First-principles data

monoclinic Sc4SeS3Te2 (Cm) was studied in r²SCAN+rVV10, where its calculated density equals 4.175 g/cm^3, its mean nearest-neighbour (NN) spacing equals 2.663 Å, its a equals 19.02 Å, its unit cell dimension b equals 3.850 Å, its c lattice constant equals 6.671 Å and its β (conventional cell) equals 96.70 deg.

Within r2SCAN meta-GGA, Sc5SiTe4 (I4/m) is found to have a calculated density of 5.14 g/cm^3, an E_compound − E_competing phases of 23 meV atom⁻¹, an energy of cohesion of 4.63 eV per atom and a DOS at the Fermi level of 0.43 per eV per atom.

tetragonal SnPtS2 (I4/mmm) was studied in r²SCAN+rVV10, where its calculated density equals 7.73 g/cm^3, its E_compound − E_competing phases equals 342 meV atom⁻¹, its energy of cohesion equals 4.19 eV per atom and its DOS at the Fermi level equals 0.32 per eV per atom.

monoclinic NiZnLa2S6 (P21/c) was studied in r²SCAN+rVV10, where its calculated density equals 4.85 g/cm^3, its E_compound − E_competing phases equals 103 meV atom⁻¹ and its energy of cohesion equals 4.86 eV per atom.

trigonal V3Ga2S6 (P-3m1) was studied in r2SCAN meta-GGA, where its calculated density equals 3.83 g/cm^3, its E_compound − E_competing phases equals 56 meV atom⁻¹ and its energy of cohesion equals 4.46 eV per atom.

Within r²SCAN0, triclinic Hf7Al16NiO40 (P1) is found to have a calculated density of 5.63 g/cm^3 and an E_compound − E_competing phases of 136 meV atom⁻¹.

Within r2SCAN meta-GGA, Mn3Fe2 (R-3m) is found to have a calculated density of 6.80 g/cm^3, an E_compound − E_competing phases of 157 meV atom⁻¹, an energy of cohesion of 3.65 eV per atom and a DOS at the Fermi level of 0.74 per eV per atom.

trigonal Mn3NaSe6 (P-3m1) was studied in r²SCAN+rVV10, where its calculated density equals 5.31 g/cm^3, its E_compound − E_competing phases equals 17 meV atom⁻¹, its energy of cohesion equals 3.57 eV per atom and its DOS at the Fermi level equals 0.34 per eV per atom.